DFT results

Within HSE06 hybrid DFT, the Nb 3d5/2 core level of orthorhombic NbAgCs2Se4 [No. 70] is found to have a VBM-referenced binding energy (BE) of 202.80 eV.